(NH4)2InF5 in C2/c; r²SCAN+rVV10; me* at 3° from c 0.55 mₑ; mn* at 3° to the bc-plane normal 0.62 mₑ; electron effective mass along the b axis 0.63 mₑ
SnP2O6F2 in P-3; r²SCAN+rVV10; 11 component of the elastic stiffness tensor in Voigt notation 95.1 GPa; 12 component of the elastic stiffness tensor in Voigt notation -2.8 GPa; 13 component of the elastic stiffness tensor in Voigt notation 17.1 GPa; 33 component of the elastic stiffness tensor in Voigt notation 33.2 GPa; 44 component of the elastic stiffness tensor in Voigt notation 19.1 GPa; 14 component of the elastic stiffness tensor in Voigt notation -7.9 GPa
Cs2Cu2SnS4 in Ibam; r²SCAN+rVV10; formation energy -0.85 eV per atom
silver iodide (110) grown on copper indium diselenide (110); r²SCAN+rVV10; interface separation energy 0.342 J m⁻²; smallest cross-interface atomic separation 2.59 Å; interface dipole Δ 0.262 eV
GaPSe4 in P-42c, under 1.5 GPa pressure; PET-OMat-S+D3(BJ) (machine-learned potential); lowest q = 0 optical phonon frequency ν_opt (minus sign if imaginary) 58.68 1/cm
CsSbAsS4 in P-1, (011) surface; r²SCAN+rVV10; valence band maximum below the vacuum level 4.83 eV
zinc-blende InP in F-43m, O on P's site next to interstitial H; hybrid DFT (HSE06); binding energy of the complex (energy cost of separating the pair) for Fermi energy at the valence band edge 0.79 eV; binding energy of the complex (energy cost of separating the pair) for Fermi energy at mid-gap 0.79 eV
Sr3Al4O9 in P-1; DFT (r2SCAN); mean onsite force constant of the strontium atoms 121 N/m; mean onsite force constant of the aluminum atoms 465 N/m; mean onsite force constant of the oxygen atoms 250 N/m
aluminum antimonide (110) grown on lithium iodide (100); r²SCAN+rVV10; interface separation energy 0.320 J m⁻²; smallest cross-interface atomic separation 2.72 Å; interface dipole Δ 1.51 eV
BaCuAgSn2 in I-4m2; DFT (r2SCAN); position of the reflectivity dip 390 nm; reflectance at the local minimum of the reflection spectrum 43 %
Li in Immm, Ti substitutional, substituted fraction x = 1/48; DFT-PBEsol; lattice parameter along the a axis 3.029 Å; length of lattice vector b 3.039 Å; lattice parameter c 4.343 Å; average distance from the impurity site to the 12 nearest atoms 3.011 Å; volumetric strain based on volume per atom -1.003 %
zirconium nitride (100)/lanthanum copper oxysulfide (001); r²SCAN+rVV10 with HSE06 band edges (remark: this method failed a lab check: a barrier's change between two metals on one substrate); n-SBH 0.96 eV; p-SBH 1.89 eV
Co2VGa in Fm-3m, (100) surface, ending in VGa over 2 Co and, on the other side, ending in 2 Co over VGa; DFT (r2SCAN); γ_avg 2.82 J m⁻²; directionally averaged mean tensile surface stress f 3.0 N/m
SrMg14FeO16 in Pmmm; r²SCAN+U; convex hull distance ΔE_hull 110 meV/atom; density 3.84 g/cm3
Mg2Ti2Au2AgZn in P-4m2; DFT-PBEsol; lowest q = 0 optical phonon frequency ν_opt (minus sign if imaginary) 41.44 1/cm; ρph(300 K) in the ab plane 25.86 μΩ·cm; c-axis ρe-ph at room temperature 28.10 μΩ·cm; EPC constant λ 0.231; mean free path le of conduction electrons at room temperature 8.013 nm
Ir4InSb12 in Im-3; DFT (r2SCAN); electronic density of states N(EF) with SO coupling 0.34 per eV per atom
L12 Pt3Ni, shear strain of +4.5% between the [110] and [001] directions; hybrid DFT (HSE06); lowest q = 0 optical phonon frequency ν_opt (minus sign if imaginary) 109.2 1/cm
SrCuS2O6 in P21; DFT (r2SCAN); calculated electronic band gap 0.35 eV
LaCuGe in I41md; DFT (r2SCAN); La 5d partial density of states at the Fermi level per eV per La atom 1.06; La 4f partial density of states at the Fermi level per eV per La atom 0.089; Cu 3d partial density of states at the Fermi level per eV per Cu atom 0.13; Ge 4s partial density of states at the Fermi level per eV per Ge atom 0.008; Ge 4p partial density of states at the Fermi level per eV per Ge atom 0.41
K4IrO4 in C2/m, at T = 300 K; DFT (r2SCAN); median mean free path of heat-carrying phonons 9.1 nm; median vg (heat carriers) 2.1 km s⁻¹; κ-weighted median phonon relaxation time 4.0 ps
BaAg2AuIn in Imm2; DFT (r2SCAN); interband part of Im ε(ω) at a photon energy of 3 eV 4.8; interband part of Im ε(ω) at a photon energy of 5 eV 4.5
Sr8NiRh2 in P-1; DFT (r2SCAN); DOS at the Fermi level 0.58 per eV per atom
Sr2AgGa7 in P-4m2; DFT (r2SCAN); interband part of Im ε(ω) at a photon energy of 3 eV 17; interband part of Im ε(ω) at a photon energy of 5 eV 5.1
CsFe2S3 in Cmcm; r²SCAN+rVV10; total magnetic moment per atom 0.00 μB per atom
MoO(PO4) in Pnma; hybrid DFT (HSE06); calculated direct band gap 2.33 eV
CaPdCu2Ga4 in R-3m; DFT (r2SCAN); avg. Bader vol. (Ca) 15.0 Å^3; avg. Bader vol. (Pd) 17.3 Å^3; avg. Bader vol. (Cu) 15.2 Å^3; avg. Bader vol. (Ga) 18.5 Å^3
K2B12H12 in Fm-3, n-type carriers; r²SCAN+SOC; highest power factor normalised by the relaxation time at room temperature 3.1 ×10¹⁰ W/(m K² s); highest power factor normalised by the relaxation time at 600 K 8.4 ×10¹⁰ W/(m K² s); highest power factor normalised by the relaxation time at 900 K 15 ×10¹⁰ W/(m K² s)
Ga4PAs2Sb in R3m; HSEsol+SOC (remark: doubtful: the gap is so narrow that the bands may be crossed or inverted); calculated electronic band gap 0.09 eV
Ni5SnS2 in I4/mmm; r²SCAN+rVV10; volume per atom 14.3 Å³/atom
Au5SnGe in P4/mmm; DFT (r2SCAN); L* value 85; redness (a*) 0.00; CIE 1976 b* coordinate 3; chroma (C*ab) 3
Y2Co2Al in Immm; DFT (r2SCAN); formation energy -0.27 eV per atom
LiLaNp2O8 in Cmmm; r²SCAN shifted to the HSE06 gap; refractive index at 589 nm for light polarized along a 2.18; refractive index nb at 589 nm 1.92; index of refraction along c at a wavelength of 589 nm 2.28